Calculated properties

When LaPd<sub>4</sub>S<sub>2</sub> in P4<sub>2</sub>/mnm is calculated with DFT-r2SCAN, the field gradient Vzz (La) is 6.97 ×10²¹ V/m², the field gradient's asymmetry (La) is 0.72, the quadrupole coupling size (La) is 34.7 MHz, the highest NQR line (La) is 7.03 MHz, the field gradient Vzz (S) is -9.09 ×10²¹ V/m² and the field gradient's asymmetry (S) is 0.15.